When Ni2NbP2 (P-3m1) is calculated with r²SCAN, the interband imaginary permittivity ε″ at 3 eV is 16 and the interband imaginary permittivity ε″ at 5 eV is 9.1. When SmLiS2 (R-3m) is calculated with r²SCAN, the in-plane (ab) hole effective mass is 2.3 m0 and the effective hole mass along the crystallographic c axis is 0.44 m0. When GaMo3Si5(001) (C2) (slab: large) is calculated with r²SCAN, the DFT-r2SCAN adsorption energy of atomic hydrogen is -0.25 eV. When ZrAg4F10 (I4/m) is calculated with r²SCAN, the elastic stiffness C16 is 11.1 GPa. When ScNiAs (P63mc) is calculated with r²SCAN, the calculated VBM–CBM gap is 0.00 eV. When Cu4NiSc5(001) (P4/mmm) (top layer Sc, then Ni) is calculated with r²SCAN, the work function is 3.43 eV. We ran r²SCAN on MgPb4Se4Te (I4mm) and found that its electron effective mass is 0.28 m0. When Zn2SrBa (R3m) is calculated with r²SCAN, the average DOS within approximately ±0.2 eV of the Fermi level is 0.893 states/eV per atom, the Fermi-surface average of v_F is 2.856 10⁵ m/s, the Hill-averaged shear modulus G_H is 6.29 GPa, the E_VRH is 16.72 GPa, the C11 is 36.89 GPa and the C12 is 15.85 GPa.